Computed values

Crystal	Symmetry	Functional	Result
δ′-NbN	P63/mmc	PBE	unit cell volume (Z = 2) 42.98 Å³; volume per atom 10.75 Å³
Ba-Sc-Ag compound BaSc<sub>2</sub>Ag<sub>3</sub>	P4/mmm	HSE06	unit cell volume (Z = 1) 142.9 Å³; volume per atom 23.82 Å³